Computed values

formula, space group, method, result, experiment
Ca4YIr, I4/m, DFT (r2SCAN), shear modulus 16 GPa; elastic modulus 40 GPa, -
C1 La2 Sb2 Sc2, I4/mmm, DFT (r2SCAN), shear modulus 44.8 GPa; elastic modulus 112 GPa; transverse contraction ratio 0.25; crystallographic density D_x 5.93 g cm⁻³; modulus of hydrostatic compression 74.0 GPa; universal elastic anisotropy (A_U) 1.0, -
Ba1 In2 Sb4 Sr2, C2/m, r²SCAN+rVV10, shear modulus 18.0 GPa; elastic modulus 46.2 GPa; transverse contraction ratio 0.28; crystallographic density D_x 5.55 g cm⁻³; modulus of hydrostatic compression 35.4 GPa; universal elastic anisotropy (A_U) 0.40, -
Ca1 La7 O24 Sc8, Pm, DFT (r2SCAN), shear modulus 77.0 GPa; elastic modulus 200 GPa; transverse contraction ratio 0.30; crystallographic density D_x 5.50 g cm⁻³; modulus of hydrostatic compression 162 GPa; universal elastic anisotropy (A_U) 0.06, -
Al2 Ti2 Zr1, P4/mbm, DFT (r2SCAN), shear modulus 73.1 GPa; elastic modulus 179 GPa; transverse contraction ratio 0.22; crystallographic density D_x 4.44 g cm⁻³; modulus of hydrostatic compression 106 GPa; universal elastic anisotropy (A_U) 0.25, -
Ga1 Sc2 Te1, R-3m, r²SCAN+rVV10, shear modulus 34 GPa; elastic modulus 89 GPa, -
K1 Sb1 Zn1, P-6m2, DFT (r2SCAN), shear modulus 19 GPa; elastic modulus 47 GPa, -
B4 La1, P4/mbm, DFT (r2SCAN), shear modulus 161 GPa; elastic modulus 368 GPa; transverse contraction ratio 0.14; crystallographic density D_x 5.39 g cm⁻³; modulus of hydrostatic compression 173 GPa; universal elastic anisotropy (A_U) 0.03, "density = 5.44 g/cm³ (UB4 type, X-ray density)"
scheelite-type KReO4, -, r²SCAN+rVV10, shear modulus 16 GPa; elastic modulus 40 GPa, -
Be1 Cd1 Se2, Pmc21, DFT (r2SCAN), shear modulus 27.4 GPa; elastic modulus 71.7 GPa; transverse contraction ratio 0.31; crystallographic density D_x 5.18 g cm⁻³; modulus of hydrostatic compression 61.9 GPa; universal elastic anisotropy (A_U) 0.26, -
Co1 Cu1 Sc6, I4/mmm, DFT (r2SCAN), shear modulus 38.2 GPa; elastic modulus 96.4 GPa; transverse contraction ratio 0.26; crystallographic density D_x 3.89 g cm⁻³; modulus of hydrostatic compression 67.9 GPa; universal elastic anisotropy (A_U) 0.30, -
Y2ZrCu6, P6/mmm, DFT (r2SCAN), shear modulus 22.4 GPa; elastic modulus 62.5 GPa; transverse contraction ratio 0.39; crystallographic density D_x 7.02 g cm⁻³; modulus of hydrostatic compression 91.5 GPa; universal elastic anisotropy (A_U) 0.29, -